Computed values

compound; space group; theory; result
orthorhombic Cu2MgP4; Fddd; r2SCAN shifted to the HSE06 gap; "refractive index at 589 nm (along a) 4.19; refractive index at 589 nm (along b) 4.38; refractive index at 589 nm (along c) 4.58"
hexagonal Nb3IrS6; P6_322; DFT-HSE06; calculated band gap with spin-orbit coupling 0.00 eV
tetragonal PdMo2Ta3; P4/mmm; DFT-r2SCAN; resistivity times mean free path along worst axis 11.7 ×10⁻¹⁶ Ω m²
monoclinic TlNa5Br6; C2/m; r2SCAN+rVV10; "field gradient Vzz (Tl) 1.78 ×10²¹ V/m²; field gradient's asymmetry (Tl) 0.46"